Calculations on cubic lead metasilicate [Pm-3m, #221] with MACE-MPA-0 (machine-learned potential) yield a lowest optical phonon at the zone centre (negative if imaginary) of -128.6 cm⁻¹.